Computed values

Calculations on KTcP in P4/nmm with r²SCAN+rVV10 yield a unscreened plasma energy of free electrons of 3.37 eV, a least unscreened plasma energy over polarisations of 1.68 eV, a lowest plasmon of 6.82 eV, a sunlight absorbed by an opaque piece of 59 %, a daylight through a 10 nm film of 61 % and a width of hyperbolic range of 0.18 eV. With r²SCAN, we obtain for YScAu₄Al₂ in R3̄m a unscreened plasma energy of free electrons of 5.75 eV, a least unscreened plasma energy over polarisations of 5.13 eV, a lowest plasmon of 12.85 eV, a plasmonic quality −ε1/ε2 at 633 nm of 0.54, a sunlight absorbed by an opaque piece of 35 % and a daylight through a 10 nm film of 30 %. Calculations on Sr2AgGe2Si in Fmmm with r²SCAN yield a unscreened plasma energy of free electrons of 1.62 eV, a least unscreened plasma energy over polarisations of 1.25 eV, a lowest plasmon of 12.49 eV, a sunlight absorbed by an opaque piece of 58 %, a daylight through a 10 nm film of 25 % and a width of hyperbolic range of 0.00 eV. Calculations on Ta₂NbMo₅ in I4/mmm with r²SCAN yield a unscreened plasma energy of free electrons of 7.55 eV, a least unscreened plasma energy over polarisations of 7.34 eV, a lowest plasmon of 11.36 eV, a plasmonic quality −ε1/ε2 at 633 nm of 0.16, a sunlight absorbed by an opaque piece of 34 % and a daylight through a 10 nm film of 20 %.